First-principles data

## shandite-type Ni3Sn2S2
HSE06 with spin-orbit coupling results
SOC-induced band gap narrowing (HSE06): 0.00 eV